RPBE predicts that a (100) slab of Ta6Ru6AsTe23 (space group Cm) has an adsorption energy of CO by RPBE of -0.01 eV.